Simulation summary

With r²SCAN+rVV10, we obtain for tetragonal protactinium pentafluoride [P4/nbm] a cell volume V of 141.7 Å³ and a number of formula units Z of 2. Calculations on cubic titanium aluminum hydride (Ti₆Al₂H) [Fm3̄m] with r2SCAN yield a unit cell volume (36 atoms) of 532.1 Å³. With WC, we obtain for hexagonal strontium nickel copper silicide (SrNiCuSi) [P6₃mc] a unit cell volume of 148.1 Å³ and a number of atoms in the cell of 8. Calculations on monoclinic potassium zirconium telluride (K₂ZrTe₃) [P2₁/c] with r²SCAN+rVV10 yield a unit-cell volume of 854.4 Å³, a number of formula units Z of 4 and a volume per atom of 35.60 Å³.